DFT results

La2GaAl3 (Pmm2) by r2SCAN => resistivity times mean free path along worst axis 25.1 ×10⁻¹⁶ Ω m²
Bi8 Pt3 Sr4 (P$\bar{4}$m2) by r²SCAN+rVV10 => resistivity times mean free path along worst axis 133 ×10⁻¹⁶ Ω m²
Hf1 Pd14 V1 (P4/mmm) by r2SCAN => resistivity times mean free path along worst axis 14.4 ×10⁻¹⁶ Ω m², spin polarisation of current 1 %
B2 Mn3 Sc1 (P6/mmm) by r2SCAN => resistivity times mean free path along worst axis 22.0 ×10⁻¹⁶ Ω m², spin polarisation of current 44 %
Hf1 In1 Te2 (R3m) by r²SCAN+rVV10 => resistivity times mean free path along worst axis 58.1 ×10⁻¹⁶ Ω m²
Ta7Nb (I4/mmm) by r2SCAN => resistivity times mean free path along worst axis 5.83 ×10⁻¹⁶ Ω m²
Ag1 Cu3 Sc4 (Pmmm) by r2SCAN => resistivity times mean free path along worst axis 10.9 ×10⁻¹⁶ Ω m²
As2 S3 Te1 Y6 (C2/m) by r2SCAN => resistivity times mean free path along worst axis 34.3 ×10⁻¹⁶ Ω m²
Fe3 Pd3 Pt2 (Cmmm) by r2SCAN => resistivity times mean free path along worst axis 12.2 ×10⁻¹⁶ Ω m², spin polarisation of current 58 %
Al4 Au3 Ca2 Pt1 (P$\bar{4}$m2) by r2SCAN => resistivity times mean free path along worst axis 31.2 ×10⁻¹⁶ Ω m²
Bi4 Pt3 (C2/m) by r²SCAN+rVV10 => resistivity times mean free path along worst axis 21.9 ×10⁻¹⁶ Ω m²
Cr1 Ge1 Zr1 (Pnma) by r2SCAN => resistivity times mean free path along worst axis 60.4 ×10⁻¹⁶ Ω m²
Mg5 Ni1 Zn4 (P4/mmm) by r2SCAN => resistivity times mean free path along worst axis 12.7 ×10⁻¹⁶ Ω m²
Al1 Nb12 Sn3 (Pmmm) by r2SCAN => resistivity times mean free path along worst axis 13.5 ×10⁻¹⁶ Ω m²
VWPd6 (P-6m2) by r2SCAN => resistivity times mean free path along worst axis 47.3 ×10⁻¹⁶ Ω m², spin polarisation of current 7 %
Sc2NiSi3 (Fmmm) by r2SCAN => resistivity times mean free path along worst axis 19.3 ×10⁻¹⁶ Ω m²
Sr5Au6 (Cmmm) by r2SCAN => resistivity times mean free path along worst axis 38.6 ×10⁻¹⁶ Ω m²
La2PdSn4 (Amm2) by r2SCAN => resistivity times mean free path along worst axis 42.9 ×10⁻¹⁶ Ω m²
Ca4AgBi (C2/c) by r2SCAN => resistivity times mean free path along worst axis 63.3 ×10⁻¹⁶ Ω m², spin polarisation of current -30 %
Sc2ZrGa9 (P4/mmm) by r2SCAN => resistivity times mean free path along worst axis 12.0 ×10⁻¹⁶ Ω m²
D019 MoCo$_{3}$ by r2SCAN => resistivity times mean free path along worst axis 19.2 ×10⁻¹⁶ Ω m²
SrRhAgAs (P4/nmm) by r2SCAN => resistivity times mean free path along worst axis 49.4 ×10⁻¹⁶ Ω m²
Ag1 C1 Rh1 Y2 (P4/mmm) by r2SCAN => resistivity times mean free path along worst axis 22.5 ×10⁻¹⁶ Ω m²
Ir1 Mn1 Nb1 Ni1 (Pmmm) by r2SCAN => resistivity times mean free path along worst axis 13.8 ×10⁻¹⁶ Ω m², spin polarisation of current -55 %